{"compound": "LaZrGa2Pb2", "space_group": "Amm2", "method": "PET-OMat-S (machine-learned potential)", "conventional cell volume (12 atoms) [Å³]": 309.2}
{"compound": "Y-Pt compound Y3Pt4", "space_group": "R-3", "method": "DFT-PBEsol", "unit-cell volume (hexagonal axes, Z = 6) [Å³]": 836.6, "volume per atom [Å³]": 19.92}
{"compound": "CoCd2", "space_group": "Fddd", "method": "DFT-PBEsol", "conventional cell volume [Å³]": 814.9, "number of atoms in the cell": 48}
{"compound": "Rb2NaCaF6", "space_group": "Fm-3m", "method": "DFT (r2SCAN)", "conventional cell volume [Å³]": 692.9, "number of atoms in the cell": 40, "volume per atom [Å³]": 17.32}